{"formula": "SiC2N2O6F6", "sg": "P-3m1, no. 164", "xc": "r2SCAN+rVV10", "net spin moment [μB/atom]": 0.00}